La4Cu4O4SSe3 [P4mm] (+0.8% uniaxial strain along [110]) was studied in HSE06, where its theoretical smallest direct gap equals 2.760 eV and its directionally averaged hole effective mass (harmonic mean) equals 0.639 m₀.